r2SCAN predicts that Ta₂MnPd₉ (I4/mmm, tetragonal) (I4/mmm order with 67% unlike pairs) (remark: not the ground state) has a cell volume per atom of 15.1 Å³/atom.
DD-RSH-CAM gives K on the Ba site (K_Ba) in rock-salt BaO (Fm3̄m, cubic) (remark: further charges may be stable) a (0/−) thermodynamic transition level above the valence band edge of 1.26 eV and a (0/−) thermodynamic transition level below the conduction band edge of 3.32 eV.
r2SCAN gives SrZn4 (Cmcm) a L* value of 87, a color coordinate a* of -2, a CIELAB b* of 1 and a chroma C* of 3.
r2SCAN+U gives ScV₂O₄ (I4₁/amd, tetragonal) a maximum spin moment within an atomic sphere of 1.85 Bohr magnetons, a mean spin-splitting energy over the uppermost 1 eV of the occupied bands of 0.103 eV, an average spin splitting within 1 eV above the conduction band minimum of 0.22 eV, a largest transport spin polarization of 96 % and an E(best non-AM order) − E(best AM order) of 11 meV per magnetic atom.
r2SCAN+rVV10 predicts that hexagonal Sr (0001) on a monoclinic AlGa₃N₄ (010) [wurtzite (11-20)] substrate has a smallest cross-interface atomic separation of 2.37 Å and an interface dipole (ID) of -1.70 eV.
r2SCAN+U shifted to the HSE06 gap gives Na₄LiFeF₈ (Cmmm, orthorhombic) a long-wavelength limit of the optical refractive index n_∞ of 1.36, an electronic dielectric constant of 1.85, an index of refraction at 589 nm of 1.37, a long-wavelength refractive-index anisotropy of 0.017, an optical anisotropy Δn (589 nm) of 0.018 and an Abbe number V_d of 60.
r2SCAN gives SrCu₂S₂ (I4/mmm, tetragonal) a K/μ of 2.70, a v_l of 4.71 km/s, a transverse speed of sound of 2.34 km/s, a Debye-averaged speed of sound of 2.63 km/s, a Debye temperature of 300 K and a minimal lattice thermal conductivity (k_min) of 0.77 W m-1 K-1.
r2SCAN+U predicts that Ba₂CoF₆ (Cmce, orthorhombic) (at 300 K) has a phonon frequency at which cumulative κ_lat reaches 50% of the total of 47 cm⁻¹ and a phonon frequency at which cumulative κ_lat reaches 90% of the total of 117 cm⁻¹.
r2SCAN predicts that marcasite-type NiSe₂ (Pnnm, orthorhombic) has a mean vibrational wavenumber of the Ni sublattice of 162 cm⁻¹ and a mean vibrational wavenumber of the Se sublattice of 160 cm⁻¹.
r2SCAN predicts that Y₈Sc (I4/mmm, tetragonal) has a calculated band gap of 0.00 eV.
r2SCAN + spin-orbit coupling gives electrons as charge carriers in AgZn₂GaO₄ (I4̄2m, tetragonal) (remark: The undoped crystal's own electrons and holes change the coefficient by 10 μV/K or more up to 10¹⁸ per cm³ at 600 K and up to 10¹⁹ at 900 K, and the second set's often at heavier doping and lower temperature too. Those values hang on the gap, and on giving electrons and holes the same relaxation time. r2SCAN usually makes a gap too narrow. HSE06 gives these bands a gap of 1.60 eV) a Seebeck coefficient at 600 K and a carrier concentration of 1e+18 cm⁻³ of -289 uV/K, a Seebeck coefficient at 600 K and a carrier concentration of 1e+19 cm⁻³ of -186 uV/K and a Seebeck coefficient at 600 K and a carrier concentration of 1e+20 cm⁻³ of -63 uV/K.
r2SCAN and HSE06 predicts that GdY₇O₁₂ (I2₁2₁2₁, orthorhombic) has an elastic tensor component C44 of 73.0 GPa, an elastic tensor component C55 of 73.6 GPa and an elastic tensor component C66 of 73.6 GPa.
r2SCAN+rVV10 predicts that V2O3(SO4)2 (C2/c) has a total magnetic moment per atom of 0.00 Bohr magnetons per atom.
r2SCAN+rVV10 gives rhombohedral LaSb₅O₁₂ (101̄1) on a trigonal SrZn₂P₂ (0001) substrate a work of separation (WoS) of 0.74 J m-2, a smallest cross-interface atomic separation of 1.72 Å and an interface dipole (ID) of 0.43 eV.
r2SCAN shifted to the HSE06 gap gives BaBe₂AsP (I4mm, tetragonal) a calculated absorption onset energy minus bandgap of 0.11 eV, an absorption threshold for vertical transitions at α = 10 μm⁻¹ of 2.75 eV, an α_direct at λ = 589 nm of 3.9 per μm and an ideal solar cell efficiency η (thickness L = 0.5 μm, direct absorption) of 20.9 %.
PBEsol gives KHTeO₃ (P1̄, triclinic) a cell volume per atom of 16.0 Å³/atom.
SCAN gives ScAu₂Sn (P4/mmm, tetragonal) a heat of formation of -0.64 eV/atom.
Experiment gives La2O3 (P-3m1) a cohesive energy of 7.052 eV per atom (heats of formation) and a density of 6.51 g/cm³ (theoretical full density). r2SCAN predicts that hexagonal La₂O₃ has a formation energy relative to the convex hull of 0.0 meV/atom, a cohesive energy of 6.96 eV/atom and a mass per unit volume of 6.58 g/cm3.
r2SCAN gives Fe2IrGe (F-43m) an absorption cross section per unit volume of a small sphere in water from 400 to 700 nm of 16 μm²/μm³ and an absorption cross section per unit volume of a small sphere in water from 700 to 1350 nm of 5.2 μm²/μm³.
r2SCAN+rVV10 predicts that BiClF8 (P-1) has a formation energy relative to the convex hull of 0.0 meV/atom, a cohesive energy of 2.60 eV/atom, a mass per unit volume of 4.56 g/cm3 and an energy of formation including the spin-orbit interaction of -1.456 eV/atom.
r2SCAN + spin-orbit coupling gives holes in SnSe₅ (C2/m, monoclinic) (remark: The undoped crystal's own electrons and holes change the coefficient by 10 μV/K or more up to 10¹⁸ per cm³ at 600 K and up to 10¹⁹ at 900 K, and the second set's often at heavier doping and lower temperature too. Those values, of which some even have their sign reversed, hang on the gap, and on giving electrons and holes the same relaxation time. r2SCAN usually makes a gap too narrow. HSE06 gives these bands a gap of 0.76 eV) a (PF/τ)_max (300 K) of 16 ×10¹⁰ W/(m K² s), a (PF/τ)_max (600 K) of 37 ×10¹⁰ W/(m K² s) and a (PF/τ)_max (900 K) of 63 ×10¹⁰ W/(m K² s).
r2SCAN shifted to the HSE06 gap predicts that Mg₂MnN₂ (C2/m, monoclinic) has a long-wavelength limit of the optical refractive index n_∞ of 3.28, an electronic dielectric constant of 10.7, a long-wavelength refractive-index anisotropy of 0.632, an optical anisotropy Δn (589 nm) of 1.528 and an absorption threshold for vertical transitions at α = 1 μm⁻¹ of 1.22 eV.
r2SCAN predicts that LaNi₄ZnGa₂ (R3̄m, rhombohedral) has a Bader volume averaged over La sites of 22.5 Å³, a Bader volume averaged over Ni sites of 14.4 Å³, a Bader volume averaged over Zn sites of 10.8 Å³ and a Bader volume averaged over Ga sites of 14.2 Å³.
PBEsol gives Ti2TaMoSi4 (Pmm2) a bulk modulus of 172 GPa.
PET-OMAD-S (machine-learned potential) gives Cs₂LiLuI₆ (Fm3̄m, cubic) a heat of formation of -1.49 eV/atom.
r2SCAN gives the (110) surface plane of SrZnTeO₅ (C2/c, monoclinic) (outermost layer SrO, subsurface Zn) a surface energy per unit area of 0.85 J m-2.
r2SCAN+rVV10 predicts that Ni₂RhSe₆ (C2/m, monoclinic) has a Bader volume averaged over Ni sites of 10.5 Å³, a Bader volume averaged over Rh sites of 15.2 Å³ and a Bader volume averaged over Se sites of 21.7 Å³.
Boltzmann equation in r2SCAN+rVV10, with Mg's mass set to 200.6 gives MgHg₂Se₃ (Imm2, orthorhombic) (temperature: 300, mass of: Mg, mass: 200.6) a Tr(κ_ph)/3 at T = 300 K from the phonon Boltzmann equation at the r2SCAN level, with one atomic species assigned a different mass of 0.63 W m-1 K-1, a largest eigenvalue of κ_lat (r2SCAN, phonon BTE, T = 300 K, one element's mass altered) of 0.71 W m-1 K-1, a smallest principal component of the lattice thermal conductivity tensor at 300 K from the Boltzmann transport equation with r²SCAN and a modified mass for one element of 0.54 W m-1 K-1, a κ_lat anisotropy ratio (max/min) at 300 K from the r2SCAN phonon BTE with mass substitution on a single element of 1.33, a direction-averaged κ_L at 300 K without isotope scattering (r2SCAN phonon BTE, modified atomic mass for one element) of 0.63 W m-1 K-1 and a r²SCAN BTE mode-averaged phonon linewidth normalized by frequency at 300 K with mass substitution on one element of 7.54 %.
r2SCAN+rVV10 gives amorphous Si83La17 oxide (remark: a learned potential made the glass) a mass density ρ_m of 3.025 g/cm3, an elastic modulus (E) of 67.580 GPa, an average cation coordination of 4.440, an avg. bond length of 1.845 Å and an energy of formation ΔE_f of -3.113 eV/atom.
PBEsol predicts that Ba₃W₂O₉ (R3̄m, rhombohedral) has a mean high-frequency relative permittivity of 4.982, a static refractive index n(0) averaged over directions of 2.232 and a birefringence Δn (n_e − n_o) of -0.141.
r2SCAN predicts that V₆RhGa (Pm3̄, cubic) has a SC gap of 1.2 meV, a relative width of the superconducting gap distribution of 48 %, a London magnetic penetration depth of 90 nm, a ξ of 22 nm, a phonon-enhanced Sommerfeld coefficient of 30 mJ/(K² mol of formula units) and a density of states at the Fermi level for both spins of 0.93 per eV per atom.
r2SCAN+U gives BiFeWO₆ (Pna2₁, orthorhombic) a mass per unit volume of 8.19 g/cm3.